orthorhombic LiNO3·3H2O(001) (space group #63), terminated by a half-occupied layer of Li, with O beneath, from the bulk band edges | r2SCAN+rVV10 | surface ionization energy: 6.92 eV